First-principles data

We ran r2SCAN+rVV10 on In3N2 (space group P3m1, #156) and found that its density is 6.97 g/cc, its energy relative to the most stable decomposition products is 34 meV per atom, its cohesive energy is 3.59 eV/atom and its electronic DOS g(E_F) is 0.13 per eV per atom.

When Sr2ThH8 (space group Immm, #71) is calculated with DFT-r2SCAN, the electron effective mass along the a axis is 0.46 mₑ, the electron effective mass m_e* along the b direction is 0.85 mₑ and the effective electron mass in the c direction is 9.6 mₑ.

We ran r2SCAN+rVV10 on C14H18CoN12O8 (space group P-1, #2) and found that its modulus of rigidity is 5.9 GPa, its E-modulus is 15.6 GPa, its Poisson coefficient is 0.34, its density is 1.73 g/cc, its B is 11.3 GPa and its universal anisotropic index is 13.

We ran r2SCAN+rVV10 on tetragonal Hf3Si2(100) on cubic ZnS(110) and found that its shortest interatomic distance across the interface is 2.34 Å and its interface dipole barrier is -1.32 eV.

When a-Si18.2P8.6Ti5.1O68.1 is calculated with r2SCAN with HSE06's shift (remark: a learned potential made the glass), the calculated E_g (Tauc) is 4.920 eV and the n at 633 nm is 1.558.

We ran PBEsol+SOC on Ti3Zn2Si (space group P4/mmm, #123) (at the lattice parameters of Ti3Zn2Ga) and found that its mean density of states in a window of roughly ±0.2 eV centred on E_F is 1.008 states/eV per atom.

We ran DFT-r2SCAN on La2Ti3O9 (space group P-1) and found that its 45 component of the elastic stiffness tensor in Voigt notation is -7.9 GPa, its 46 component of the elastic stiffness tensor in Voigt notation is 2.8 GPa and its 56 component of the elastic stiffness tensor in Voigt notation is 6.7 GPa.

We ran DFT-r2SCAN on Ca5Pd4Zn (space group P4/mmm, #123) and found that its reflectivity (450 nm) is 53 %, its reflectivity (550 nm) is 65 %, its reflectivity (633 nm) is 75 % and its reflectivity (650 nm) is 76 %.

When FeNiCuGe2 (space group Pmma, #51) is calculated with DFT-r2SCAN, the principal component of the electric field gradient at the copper site is 3.90 ×10²¹ V/m², the EFG asymmetry (Cu) is 0.37, the magnitude of C_Q(Cu) is 20.7 MHz and the highest Cu NQR frequency is 10.6 MHz.

We ran r2SCAN+rVV10 on PmBr2Cl (space group Cmcm) and found that its ΔE_f is -2.36 eV/atom.

We ran r2SCAN+rVV10 on Tl4TmBi3S8 (space group R-3m, #166) and found that its VB1–VB2 splitting is 0.29 eV.

When cubic Cu3VS4(110) covered by monoclinic Cu6Sn5(001) is calculated with r2SCAN+rVV10 with HSE06 band edges (remark: this method failed a lab check: a barrier's change between two metals on one substrate), the n-type SBH is 0.59 eV and the p-type SBH is 1.41 eV.

We ran DFT-r2SCAN on TiSn2V2S6 (space group C2/m, #12) and found that its mean atomic volume is 21.1 A^3/atom.

We ran r2SCANh, of the electrons alone, at long wavelengths on SrNb2O6 (space group P21/c) and found that its Δn is 0.149 and its refractive index is 2.111.

When CaLaCuAl7 (space group P4mm, #99) is calculated with DFT-r2SCAN, the interband ε_2 averaged over 800–2500 nm is 46.

When LaSiAs3 (space group Pna21) is calculated with DFT-r2SCAN, the formation energy relative to the convex hull is 5 meV per atom, the cohesive energy is 4.24 eV/atom and the density is 5.34 g/cc.

We ran DFT-r2SCAN on Mn2FeIn (space group F-43m, #216) (remark: not the ground state) and found that its lowest optical phonon frequency at Γ (imaginary shown as negative) is 143.4 cm⁻¹.

When Hf2TiRu (space group P4/mmm, #123) is calculated with DFT-r2SCAN, the ρλ product along the least favorable axis is 20.6 ×10⁻¹⁶ Ω m².

We ran HSE06+D3 on SrSiAs2 (space group I-42d) and found that its calculated E_g (direct) is 1.34 eV and its density is 4.62 g/cc.

When antiperovskite Nd3InC(110) is calculated with DFT-r2SCAN, the surface formation energy is 1.05 J m-2.

When HgAsSb (space group P3m1, #156) (+2% biaxial strain in (0001), no Poisson relaxation) is calculated with DFT-PBEsol (remark: doubtful), the strain energy E_s is 6.451 meV per atom.

When La5YSe6 (space group C2/m, #12) is calculated with r2SCAN+rVV10, the modulus of rigidity is 34.4 GPa, the E-modulus is 89.9 GPa, the Poisson coefficient is 0.31, the density is 6.37 g/cc, the B is 77.4 GPa and the universal anisotropic index is 4.0.

When Zr5Bi3P (space group P63/mcm, #193) is calculated with DFT-r2SCAN, the 4d orbital population per Zr atom (occupied states) is 3.3, the occupied Zr 4d band centre relative to E_F is -2.36 eV, the 6s orbital population per Bi atom (occupied states) is 1.6, the occupied Bi 6s band centre relative to E_F is -12.00 eV, the 6p orbital population per Bi atom (occupied states) is 3.5 and the occupied Bi 6p band centre relative to E_F is -3.81 eV.

When monoclinic Sc2O3(100) (terminated by half a plane of O, with ScO beneath, from the bulk band edges) is calculated with DFT-r2SCAN, the E_vac − E_VBM is 7.08 eV.

When Ge3Si5C8 (space group P3m1, #156) is calculated with rev-vdW-DF2, the mean density of states in a window of roughly ±0.4 eV centred on E_F is 0.212 states/eV per atom.

We ran r2SCANh+SOC on CuHg2InS4 (space group Pmn21) and found that its calculated min. direct gap is 0.573 eV.

We ran DFT-r2SCAN on Ba3Fe2PtO9 (space group P63mc, #186) and found that its formation energy relative to the convex hull is 2 meV per atom, its cohesive energy is 5.20 eV/atom, its density is 7.27 g/cc and its ΔH_f (incl. SOC) is -2.092 eV/atom.

When a N(O) center in Cu2GaAlO4 (space group P-3m1, #164) is calculated with the study of a defect (r2SCAN, against HSE06's band edges, with one trapped carrier's self-interaction removed), the energy of formation of the defect with the Fermi energy at the gap centre, in the growth limit that favours it is 2.91 eV.

When Ti7Mo3Te16 (space group Cm, #8) is calculated with DFT-r2SCAN, the ΔE_f is -0.63 eV/atom.

When Cs2AgHgCl6 (space group I4/mmm) is calculated with DFT-HSE06, the calculated E_g (direct) is 1.00 eV and the calculated band gap including spin-orbit coupling is 0.87 eV.

We ran DFT-r2SCAN on ScPt5Si (space group P4/mmm) and found that its resistivity ρ_a at T = 300 K is 8.5 micro-ohm cm and its ρ_c(300 K) is 13 micro-ohm cm.

We ran r2SCAN with HSE06 band edges on a Sn/InAlAs2(110) Schottky contact (remark: this method failed a lab check: a barrier's change between two contacts on one III–V crystal; this method failed a lab check: a barrier's change between two nitrides or other such compounds on Si or Ge) and found that its n-type SBH is 0.560 eV and its p-type SBH is 0.800 eV.